66.7SiO2·20B2O3·13.3K2O glass; r²SCAN+rVV10 (remark: a learned potential made the glass); harmonic heat capacity (500 K): 0.990 J/(g K); harmonic heat capacity (600 K): 1.06 J/(g K)
C12H11N3 (P21); r²SCAN+rVV10; elastic constant (C46): 5.5 GPa
TcP3 (Pnma); r²SCAN + SOC (remark: The undoped crystal's own electrons and holes change the coefficient by 10 μV/K or more up to 10¹⁹ per cm³ at 600 K and up to 10²⁰ at 900 K, and the second set's often at heavier doping and lower temperature too. Those values, of which some even have their sign reversed, hang on the gap, and on giving electrons and holes the same relaxation time. r2SCAN usually makes a gap too narrow. HSE06 gives these bands a gap of 0.90 eV); undoped conductivity over relaxation time (a, 300 K): 0.00036 ×10¹⁸ per Ω m s; undoped conductivity over relaxation time (a, 600 K): 0.094 ×10¹⁸ per Ω m s; undoped conductivity over relaxation time (a, 900 K): 0.68 ×10¹⁸ per Ω m s; undoped conductivity over relaxation time (b, 300 K): 0.00020 ×10¹⁸ per Ω m s; undoped conductivity over relaxation time (b, 600 K): 0.092 ×10¹⁸ per Ω m s; undoped conductivity over relaxation time (b, 900 K): 1.0 ×10¹⁸ per Ω m s
PbZnNiO4 (Imma); r²SCAN+U; distance to the next valence band of its spin: 0.21 eV
alumotantite (AlTaO4); DFT-r2SCAN; density: 7.52 g/cm³; energy above competing phases: -27 meV/atom; cohesive energy: 7.03 eV/atom [experiment: density 7.47 g/cm³ (alumotantite)]
RbMg4Sb3 (P4/mmm); MS2; formation energy: -0.5 eV/atom
BaLa4Si3O13 (P63); DFT-r2SCAN; mean Bader charge (Ba): 1.61 e; mean Bader charge (La): 2.23 e; mean Bader charge (Si): 3.29 e; mean Bader charge (O): -1.57 e
Sr3(BO3)P (P63/mmc), P on O's site; r²SCAN with HSE06 band edges (remark: further charges may be stable); zero phonon line (hole capture at charge -1): 1.58 eV; relaxation energy (hole capture at charge -1): 0.57 eV; mean phonon energy (hole capture at charge -1): 41 meV; lower bound on the Huang Rhys factor (hole capture at charge -1): 13.8; classical barrier to nonradiative capture (hole capture at charge -1): 0.46 eV; emission peak if radiative (hole capture at charge -1): 1.02 eV
CuAu3In8 (Pm-3m); DFT (LDA); density of states within about 0.4 eV of the Fermi level: 0.324 states/eV per atom
MgCrO(PO4) (C2/c); r²SCAN+U; nearest neighbours (P–O): 1.54 Å; nearest neighbours (Cr–O): 1.86 Å; nearest neighbours (Mg–O): 1.87 Å
Ag7FeF12 (R-3); r²SCAN+U; site moments (Fe): 4.07 μB
K6OS2 (P21/c); r²SCAN+rVV10; field gradient Vzz (O): -1.88 ×10²¹ V/m²; field gradient's asymmetry (O): 0.55; quadrupole coupling size (O): 1.16 MHz; highest NQR line (O): 0.332 MHz; field gradient Vzz (S): -2.29 ×10²¹ V/m²; field gradient's asymmetry (S): 0.89
CdVO3Cl (Pnma); DFT-r2SCAN; distance to the next valence band: 0.00 eV
LaRuGeF (P4/nmm); DFT-r2SCAN; states at the Fermi level per eV per atom of its element (La 5d): 0.26; states at the Fermi level per eV per atom of its element (La 4f): 0.067; states at the Fermi level per eV per atom of its element (Ru 4d): 0.45; states at the Fermi level per eV per atom of its element (Ge 4s): 0.037; states at the Fermi level per eV per atom of its element (Ge 4p): 0.23; states at the Fermi level per eV per atom of its element (F 2p): 0.020
Y5InN6 (P2/m); PET-OMat-S (machine-learned potential); lowest optical phonon at the zone centre (negative if imaginary): 86.27 cm⁻¹
Al0.58Si0.37La0.05O0.843N0.562 glass; a learned potential; density: 3.157 g/cm³; number density: 84.099 atoms/nm³; mean coordination of the cations: 4.316
KNiPdBr6 (C2); DFT-HSE06; sizes of the largest moments within atomic spheres (Ni): 1.65 μB; sizes of the largest moments within atomic spheres (Pd): 0.51 μB; sizes of the largest moments within atomic spheres (Br): 0.18 μB
Pd8SbP2 (C2/m); DFT-r2SCAN; nearest neighbours (Pd–P): 2.29 Å; nearest neighbours (Pd–Sb): 2.69 Å
kesterite Cu2ZnGeS4 (I-4); DFT-r2SCAN; bulk modulus: 83 GPa
GdAuTe2 (P3m1); r²SCAN+rVV10; volume: 31 Å³/atom
(HfO2)0.62(ZrO2)0.38 glass; r²SCAN+rVV10 (remark: a learned potential made the glass); harmonic heat capacity (100 K): 0.131 J/(g K); harmonic heat capacity (150 K): 0.199 J/(g K); harmonic heat capacity (200 K): 0.252 J/(g K); harmonic heat capacity (250 K): 0.292 J/(g K); harmonic heat capacity (300 K): 0.320 J/(g K); harmonic heat capacity (400 K): 0.357 J/(g K)
Na2AgSnCl8 (P-1); r²SCAN+rVV10; volume: 25 Å³/atom
Hf3Cu4Si2 (P-62m); DFT-r2SCAN; percent change of axes for 1 percent of volume (a): 0.36; percent change of axes for 1 percent of volume (c): 0.28
Na2Dy8Ge6O24(O2) (P-3); DFT-r2SCAN (remark: 4f moments left out); magnetic moment: 0.0 μB/atom
HoZnIn (P63/mmc); DFT-r2SCAN; plasma frequency: 3.93 eV; rms Fermi velocity: 4.65 ×10⁵ m/s; resistivity times mean free path: 17.6 ×10⁻¹⁶ Ω m²; lowest plasma frequency: 2.90 eV; highest plasma frequency: 4.35 eV; resistivity times mean free path along best axis: 15.4 ×10⁻¹⁶ Ω m²
Na2HfWO6 (R-3); DFT-r2SCAN; electron density of states mass: 3.5 m_e; effective density of conduction states at 300 K: 1.6e+20 per cm³; distance to the next conduction band: 0.00 eV; hole mass: 4.4 m_e; hole density of states mass: 16 m_e; effective density of valence states at 300 K: 1.6e+21 per cm³
NbW3Mo2 (Imma); DFT-r2SCAN; unscreened plasma energy of free electrons: 7.01 eV; least unscreened plasma energy over polarisations: 6.91 eV; lowest plasmon: 10.63 eV; plasmonic quality −ε1/ε2 at 633 nm: 0.06; sunlight absorbed by an opaque piece: 36 %; daylight through a 10 nm film: 18 %
GaVO4 (C2/m); WC; volume: 11 Å³/atom
K4ThSe4 (C2/m); DFT-PBEsol; formation energy: -1.4 eV/atom
Cs2Te5 (C2/m); MS1; electron effective mass: 0.31 m_e
Y4PS3 (Pm-3m); DFT-r2SCAN; mean interband ε2 from 800 to 2500 nm: 3.5
MgZrZnIn (Pmmm); DFT-r2SCAN; absorption of a small sphere in water (400 to 700 nm): 14 μm²/μm³; absorption of a small sphere in water (700 to 1350 nm): 6.8 μm²/μm³